First-principles data

## SnNiMn in P63/mmc, no. 194, with the lattice vectors of MnNiGe
r2SCAN-L results
density of states within about 0.2 eV of the Fermi level: 0.522 states/eV per atom
spin polarisation near the Fermi level: -9.30 %
largest spin moment on one atom: 2.685 μB